orthorhombic CsHg2 in #74; DFT-r2SCAN; reflectance at 450 nm: 34 %; reflectance at 550 nm: 21 %; reflectance at 633 nm: 18 %; reflectance at 650 nm: 18 %
orthorhombic La3Ni6P5 in #59; DFT-r2SCAN; mean energy of the filled phosphorus 3p states measured from the Fermi level: -4.04 eV
tetragonal V2Al in #139; DFT-r2SCAN; theoretical band gap: 0.00 eV
monoclinic LuWO4(010) slab in #13, terminated by 2 O over Lu; r2SCAN+U; surface energy γ: 0.97 J m-2
orthorhombic ordered Nb0.5Ta0.5Mo2 in #35; HSE12; theoretical band gap: 0.00 eV
monoclinic Ba2SiTe2S2(10-1) slab in #11, terminated by Ba over Te, from the bulk band edges; r2SCAN+rVV10; surface IP: 4.20 eV
cubic TiCrMnAl(110) slab in #216, film thickness 4.2 Å; DFT-PBEsol; total magnetic moment per atom: 1.16 μB per atom
orthorhombic CaMg3O4 in #65, at a temperature of 300 K; DFT-r2SCAN; third-order force as a percentage of the second-order force for classical thermal displacements: 13; percentage of the inverse lifetime of heat-carrying phonons due to four-phonon collisions: 13; coherences' conductivity κ_C as a percentage of total lattice thermal conductivity: 4
monoclinic Pt2AgAu in #10, -1% (001) biaxial strain; PET-MAD-S 1.6 (machine-learned potential); lowest ω_opt(Γ) (< 0 if imaginary): 60.27 cm-1
monoclinic Ra2AmF8 in #12; DFT-r2SCAN; principal EFG component V_zz at the Ra site: -21.9 ×10²¹ V/m²; asymmetry parameter of the electric field gradient at Ra: 0.89
melt-quenched amorphous Al-Si-O-N (cation ratio Al:Si = 71:29, N/(N+O) = 0.18); r2SCAN+rVV10 (remark: a learned potential made the glass); mass density ρ_m: 2.967 g/cm^3; Young's modulus (Y): 145.633 GPa; avg. CN of cations: 4.376; avg. bond length: 1.790 Å; formation energy per atom (E_form): -2.738 eV per atom
Ca2HfO4 in Pbca; DFT-r2SCAN (remark: without LO-TO splitting); ω_max(Γ): 758 cm-1
Sr2Pt4SnSi3 in P-4m2; DFT-r2SCAN; average net Bader charge per Sr atom: 1.42 e; average net Bader charge per Pt atom: -1.36 e; average net Bader charge per Sn atom: 0.64 e; average net Bader charge per Si atom: 0.66 e
tetragonal Zr2SiSb3 in #115; DFT-r2SCAN; Zr 4d contribution to N(E_F) in states per eV per Zr atom: 0.40; Si 3p contribution to N(E_F) in states per eV per Si atom: 0.11; Sb 5s contribution to N(E_F) in states per eV per Sb atom: 0.017; Sb 5p contribution to N(E_F) in states per eV per Sb atom: 0.17
tetragonal Zr7RhInAl in #99, neutral vacancy on the In sublattice, in the indium-rich limit; DFT-r2SCAN; formation enthalpy: 2.00 eV
tetragonal Ba8As4OF2 in #139; r2SCAN+rVV10; E_hull: 30 meV atom⁻¹; atomisation energy per atom: 4.42 eV per atom; mass per unit volume: 5.20 g/cm^3
rhombohedral Ba2La2NiTe2O12 in #148; r2SCAN+U; mean Ba Bader volume: 22.3 Å3; mean La Bader volume: 17.4 Å3; mean Ni Bader volume: 9.0 Å3; mean Te Bader volume: 8.5 Å3; mean O Bader volume: 12.9 Å3
tetragonal Sr2Pd4ZnGe3 in #115; DFT-HSE06; V/N: 19.8 Å3/atom
trigonal Ba2CaTe3 in #164, vacancy on the Te sublattice, Wyckoff position 2d (1/3, 2/3, 0.86), most favorable growth conditions for the defect; r2SCAN+rVV10 with HSE06 band edges (remark: further charges may be stable); E_form at the VBM (q = +2): -2.44 eV; E_form at the VBM (q = +1): -1.35 eV; E_form at the VBM (q = 0): 0.76 eV
cubic CrN(001) slab, film thickness 6.1 Å; DFT (LDA) (remark: not the ground state); total magnetic moment per atom: 1.19 μB per atom
orthorhombic YPd(010) slab in #63, terminated by Y over Pd; DFT-r2SCAN; mean in-plane tensile surface stress: 1.2 N/m
orthorhombic Y3Rh4Ge4 in #71; DFT-r2SCAN; V/N: 18.8 Å3/atom
Cd4S3Te in Cm, -0.5% uniaxial strain along [100]; Stillinger-Weber (force field); V/N: 26.9 Å3/atom
Mg4Ag5Bi in P4/mmm, Mn substituting for Bi, 1 in 4; DFT-PBEsol (remark: doubtful); density of states within about 0.4 eV of the Fermi energy: 0.282 states/eV per atom